DFT results

## TiMo3 in Cmmm
PET-OMAD-S (machine-learned potential) results
lowest optical phonon at the zone centre (negative if imaginary): 110.4 cm⁻¹
mean linear thermal expansion coefficient at 300 K: 6.136 10⁻⁶/K
mean Grüneisen parameter at 300 K: 1.539
heat capacity at constant pressure at 300 K: 93.44 J/(mol K)
entropy at 298.15 K: 115.04 J/(mol K)

## NaCl-type LiI
PET-OMAD-S (machine-learned potential) results
mean linear thermal expansion coefficient at 300 K: 36.71 10⁻⁶/K
mean Grüneisen parameter at 300 K: 1.553
heat capacity at constant pressure at 300 K: 50.24 J/(mol K)
entropy at 298.15 K: 83.60 J/(mol K)
lab value: linear thermal expansion coefficient = 58 10⁻⁶/K (273 K), Grüneisen parameter = 2.19 (NaCl structure, from thermal data), heat capacity = 51.04 J/(mol K) (298 K), standard entropy = 86.78 J/(mol K) (298.15 K)

## NaAgTe in P4/nmm
PBEsol, quasi-harmonic to first order, at constant pressure, with the electrons' part, if any results
heat capacity at constant pressure at 300 K by PBEsol: 78.0 J/(mol K)

## hexagonal La2O3
r²SCAN, quasi-harmonic to first order, at constant pressure results
heat capacity at constant pressure at 300 K by r2SCAN: 111.0 J/(mol K)
lab value: heat capacity = 109 J/(mol K) (300 K)

## K2LiCuF6 in Fm-3m
a learned potential, quasi-harmonic to first order, at constant pressure, on a structure that the potential relaxed and DFT didn't results
heat capacity at constant pressure at 300 K by a learned potential: 226 J/(mol K)

## Yb3Rh3Ga8 in Immm
PBEsol, quasi-harmonic to first order, at constant pressure, with the electrons' part, if any results
heat capacity at constant pressure at 300 K by PBEsol: 351 J/(mol K)

## Ga2AlP2Sb in P3m1
GGA-PBEsol results
entropy at 298.15 K: 175.02 J/(mol K)

## MgCuGe in P4/nmm
PET-MAD, by thermodynamic integration results
melting point by a universal potential: 934 K
heat of fusion by a universal potential: 49.2 kJ/mol
change of volume on melting by a universal potential: 4.9 %

## HfNiGe in F-43m
GGA-PBEsol results
mean linear thermal expansion coefficient at 300 K: 7.661 10⁻⁶/K
mean Grüneisen parameter at 300 K: 1.528
heat capacity at constant pressure at 300 K: 70.47 J/(mol K)
entropy at 298.15 K: 91.02 J/(mol K)

## GeC7 in P-43m
GGA-PBEsol results
mean linear thermal expansion coefficient at 300 K: 2.152 10⁻⁶/K
mean Grüneisen parameter at 300 K: 0.903
heat capacity at constant pressure at 300 K: 82.08 J/(mol K)
entropy at 298.15 K: 44.952 J/(mol K)

## Y4SbP3 in Pm-3m
PET-OMAD-S (machine-learned potential) results
mean linear thermal expansion coefficient at 300 K: 8.400 10⁻⁶/K
mean Grüneisen parameter at 300 K: 1.345
heat capacity at constant pressure at 300 K: 188.72 J/(mol K)
entropy at 298.15 K: 255.84 J/(mol K)

## RbCdSb in P-6m2, element: Rb
PBEsol, harmonic, at constant volume results
harmonic heat capacity at 298 K by PBEsol: 73.5 J/(mol K)

## NaLaO2 in R-3m, element: Na
r²SCAN, harmonic, at constant volume results
harmonic heat capacity at 298 K by r2SCAN: 88.8 J/(mol K)

## Zr3TiNi4Sn4 in P-43m
GGA-PBEsol results
mean linear thermal expansion coefficient at 300 K: 8.236 10⁻⁶/K
mean Grüneisen parameter at 300 K: 1.568
heat capacity at constant pressure at 300 K: 283.2 J/(mol K)
entropy at 298.15 K: 366.8 J/(mol K)

## Ti2HfC3 in I4/mmm
PET-OMAD-S (machine-learned potential) results
lowest optical phonon at the zone centre (negative if imaginary): 166.1 cm⁻¹
mean linear thermal expansion coefficient at 300 K: 5.641 10⁻⁶/K
mean Grüneisen parameter at 300 K: 1.466
heat capacity at constant pressure at 300 K: 109.98 J/(mol K)
entropy at 298.15 K: 97.44 J/(mol K)

## hcp Tc in P63/mmc
GGA-PBEsol results
mean linear thermal expansion coefficient at 300 K: 7.034 10⁻⁶/K
thermal expansion coefficient across the c axis at 300 K: 7.407 10⁻⁶/K
thermal expansion coefficient along the c axis at 300 K: 6.288 10⁻⁶/K
mean Grüneisen parameter at 300 K: 2.415
heat capacity at constant pressure at 300 K: 24.65 J/(mol K)
entropy at 298.15 K: 32.55 J/(mol K)
lab value: linear thermal expansion coefficient = 8.06 10⁻⁶/K (hcp), linear thermal expansion coefficient = 8.1 10⁻⁶/K (300 K, average over crystal axes), linear thermal expansion coefficient = 7.06 10⁻⁶/K (hcp, along c), heat capacity = 25 J/(mol K) (298.15 K)

## Li4PdHg2Cd in I4/mmm
a learned potential, quasi-harmonic to first order, at constant pressure, on a structure that the potential relaxed and DFT didn't results
heat capacity at constant pressure at 300 K by a learned potential: 193.6 J/(mol K)

## GeO2 in I4_1/amd
GGA-PBEsol results
lowest optical phonon at the zone centre (negative if imaginary): 191.8 cm⁻¹
mean linear thermal expansion coefficient at 300 K: 4.526 10⁻⁶/K
mean Grüneisen parameter at 300 K: 0.888
heat capacity at constant pressure at 300 K: 52.98 J/(mol K)
entropy at 298.15 K: 47.22 J/(mol K)
lab value: GeO2 (amorphous): linear thermal expansion coefficient = 7.1 10⁻⁶/K; GeO2 (rutile, P42/mnm): Grüneisen parameter = 1.166 (293 K, thermal, from Hill average bulk modulus, ultrasonic pulse); GeO2 (tetragonal, P42/mnm): standard entropy = 39.71 J/(mol K) (298 K); GeO2 (trigonal, C8 type, P3121): heat capacity = 52.09 J/(mol K) (298 K)

## Na2LiSn in F-43m
r²SCAN, harmonic results
ratio of the lowest phonon gap's upper edge to its lower (1 if there is no gap) by r2SCAN: 1.24
zero-point energy by r2SCAN: 26.6 meV per atom
vibrational entropy at 298 K by r2SCAN: 154.4 J/(mol K)

## TlSbTe2 in R-3m
PET-OMAD-S (machine-learned potential) results
lowest optical phonon at the zone centre (negative if imaginary): 52.63 cm⁻¹
mean linear thermal expansion coefficient at 300 K: 25.56 10⁻⁶/K
mean Grüneisen parameter at 300 K: 1.971
heat capacity at constant pressure at 300 K: 103.00 J/(mol K)
entropy at 298.15 K: 211.64 J/(mol K)

## HfVGe in I4/mmm, element: Ge
r²SCAN, harmonic results
ratio of the lowest phonon gap's upper edge to its lower (1 if there is no gap) by r2SCAN: 1
zero-point energy by r2SCAN: 35.8 meV per atom
vibrational entropy at 298 K by r2SCAN: 89.4 J/(mol K)
harmonic heat capacity at 298 K by r2SCAN: 69.0 J/(mol K)
mean frequency of Ge's vibrations by r2SCAN: 213 cm⁻¹
root-mean-square displacement of Ge along one axis at 298 K by r2SCAN: 0.059 Å

## BaGaSi in P-6m2, at: A
PBEsol, harmonic, at constant volume results
harmonic heat capacity at 298 K by PBEsol: 70.5 J/(mol K)

## hcp Sc in P63/mmc
GGA-PBEsol results
lowest optical phonon at the zone centre (negative if imaginary): 135.7 cm⁻¹
mean linear thermal expansion coefficient at 300 K: 8.972 10⁻⁶/K
mean Grüneisen parameter at 300 K: 0.883
heat capacity at constant pressure at 300 K: 25.10 J/(mol K)
entropy at 298.15 K: 34.01 J/(mol K)
lab value: linear thermal expansion coefficient = 10.2 10⁻⁶/K (α, polycrystal, 298 K), Grüneisen parameter = 1.16 (hcp (α), 298 K), heat capacity = 25.2 J/(mol K) (293 K), standard entropy = 8.28 cal/(mol K) (α, 298 K)

## Ca5Ga3 in I4/mcm
PBEsol, quasi-harmonic to first order, at constant pressure, with the electrons' part, if any results
heat capacity at constant pressure at 300 K by PBEsol: 201.6 J/(mol K)